| Compound | Space group | Method | Result |
|---|---|---|---|
| TlAgPu2Cl8 | P2/m | r2SCAN+rVV10 shifted to the HSE06 gap | zero-frequency electronic refractive index 1.80; ε∞ 3.23; n at 589 nm 1.83; birefringence Δn at long wavelengths 0.090; birefringence Δn at 589 nm 0.101; Abbe's number 37 |
| Cs2Sm2ZrS6 | C2/m | r2SCAN+rVV10 shifted to the HSE06 gap | zero-frequency electronic refractive index 2.23; ε∞ 4.98; n at 589 nm 2.37; birefringence Δn at long wavelengths 0.141; birefringence Δn at 589 nm 0.195; Abbe's number 10 |
| BiInSn2Te5 | Cmc21 | r2SCAN shifted to the HSE06 gap+SOC | zero-frequency electronic refractive index 4.46; ε∞ 19.9; n at 589 nm 4.32; birefringence Δn at long wavelengths 0.672; birefringence Δn at 589 nm 0.346; E_onset (direct absorption, α = 1/μm) 0.89 eV |
| CuInZrS3 | Cmcm | r2SCAN shifted to the HSE06 gap | zero-frequency electronic refractive index 3.22; ε∞ 10.4; n at 589 nm 3.67; birefringence Δn at long wavelengths 0.155; birefringence Δn at 589 nm 0.652; E_onset (direct absorption, α = 1/μm) 1.33 eV |